Computed values

compound	symmetry	case	measured	method	remark	calculated band gap [eV]
chalcopyrite AlCuS2	-	structure from r2SCAN relaxation	band gap = 3.4 eV	HSE06	-	3.2
Cl2Cs2I4Mo	P-1	-	-	r2SCAN+U+rVV10	-	0.4
F4H4MgSrZn2	Cmmm	-	-	DD-RSH-CAM	-	7.2
Ge3PbSe2Sn4Te6	Pm	-	-	PBE0	doubtful	1.1
PrRb2SbSe4	P21/m	-	-	HSE06	4f levels left out	1.3
SiTaTi	P4/nmm	-	-	SCAN	-	0.0
TlAg3VSe4	P-43m	-	-	HSE06	-	1.2
BaCa2Si6	R-3	-	-	r2SCAN	-	0.0
Sn0.881Hf0.119O2	P42/mnm	substitutionally disordered alloy	-	HSE06	-	3.2
D019 InTi3	-	ε_biax = +1% in the (0001) plane	-	HSE06	-	0.0
Hf2Pt3Zn2	C2/m	-	-	r2SCAN	-	0.0
Ag2AlCl6	C2/c	-	-	HSE06	-	0.0